| Crystal | Space group | Case | Theory | Remark | ΔH<sub>f</sub> [eV per atom] | lab value |
|---|---|---|---|---|---|---|
| W3Mo | P42/mmc | - | r2SCAN | - | 0.10 | - |
| rhombohedral Sb<sub>2</sub>Te<sub>3</sub> | R-3m, No. 166 | - | vdW-DF3-opt2 | - | -0.12 | formation enthalpy = -56.5 kJ/mol (rhombohedral, 298 K) |
| Cs1 F4 H2 K1 | I422, No. 97 | - | PET-MAD-S 1.6 (machine-learned potential) | - | -2.40 | - |
| Cd1 Pt1 Zr4 | P4/mmm, No. 123 | - | r2SCAN | - | -0.45 | - |
| Ba2 K1 N1 Po1 | P4/mmm, No. 123 | - | r2SCAN+rVV10 | - | -0.94 | - |
| Ga1 O6 Sb1 Sn1 | P312, No. 149 | - | r2SCAN | - | -1.77 | - |
| NaSiBO4 | I-4 | - | r2SCAN | - | -2.67 | - |
| Co3 Sc2 Si1 | R-3m, No. 166 | - | r2SCAN | - | -0.49 | - |
| RbAgNi4Se4 | P4/mmm | - | r2SCAN+rVV10 | - | -0.34 | - |
| Ba3 Cl1 I5 | C2/m, No. 12 | - | PBE | - | -1.95 | - |
| BiVO4 | Ama2 | - | PBE | - | -1.90 | - |
| ScTi3CN3 | Pm-3m | - | r2SCAN | - | -1.77 | - |
| B4 La1 Ru6 Y1 | P6/mmm, No. 191 | - | r2SCAN+rVV10 | doubtful: it includes the strain energy of another functional's geometry | -0.46 | - |
| As2 Ir2 Na1 | I4/mmm, No. 139 | - | r2SCAN+rVV10 | - | -0.39 | - |
| Ag1 Cu1 Lu2 Te4 | P3m1, No. 156 | - | r2SCAN+rVV10 | - | -0.95 | - |
| F6 Pb1 Zr1 | Cmme, No. 67 | - | PBE0 | - | -3.40 | - |
| Cs2CaGeCl6 | Fm-3m | - | r2SCAN+rVV10 | - | -2.12 | - |
| Cl2 Se2 | P2<sub>1</sub>/c, No. 14 | - | r2SCAN+D4 | - | -0.28 | - |
| CsCl-type LaMg | - | - | r2SCAN | - | -0.12 | formation enthalpy = -24.3 kJ/mol (β-brass type, 292 K) |
| As1 Ge1 Li1 Th1 | P4/nmm, No. 129 | - | r2SCAN | - | -0.98 | - |
| B6 Na1 Ta1 W1 | R3m, No. 160 | - | r2SCAN | - | -0.39 | - |
| Ba1 Fe2 Ho1 O5 | P4/mmm, No. 123 | - | PBEsol | - | -2.28 | - |
| Cs2RbSbO3 | P21 | - | r2SCAN | - | -1.65 | - |
| Br4 Cs2 I2 Pd1 | P4/mmm, No. 123 | no spin | HSEsol | - | -1.05 | - |
| NpNi2Si2 | I4/mmm | - | r2SCAN | - | -0.72 | - |
| N1 Se1 U1 | P4/nmm, No. 129 | - | r2SCAN | - | -1.65 | - |
| C15 LaMg<sub>2</sub> | Fd-3m, No. 227 | - | rSCAN | - | -0.15 | - |
| Ba1 Cd3 Ge2 | P6/mmm, No. 191 | - | r2SCAN | - | -0.13 | - |
| Br7 Os1 S1 | Cm, No. 8 | - | r2SCAN+rVV10 | - | -0.12 | - |
| Fe1 O3 Si1 | P-1, No. 2 | - | r2SCAN+U | - | -2.37 | Fe1 O3 Si1 (ferrosilite, Pbca): formation enthalpy = -1195.2 kJ/mol, or -2.4775 eV/atom (298.15 K) |
| Ga1 Pd1 Y1 | Pnma, No. 62 | - | r2SCAN | - | -0.94 | - |
| C1 Cl4 | P-43m, No. 215 | - | optB86b-vdW | - | -0.28 | - |